DFT results

Q: What does HSEsol give for a (110)-oriented tetragonal Fe2Pt3Ni surface in P4/mmm, #123 (3.8 Å thick film)?
A: The computed E_g is 0.00 eV.

Q: What does PBEsol0 give for trigonal BaZrAs2O8 in P-3m1, #164?
A: The computed E_g is 6.38 eV.